compound & symmetry & theory & result \\
\hline
Al2Ir & P4/mmm & PW91 & volume of the conventional unit cell 52.43 Å³; number of atoms in the cell 3 \\
TmFeO3 & Pnma & DFT (r2SCAN) & volume of the unit cell 217.6 Å³; number of formula units Z 4; volume per atom 10.88 Å³ \\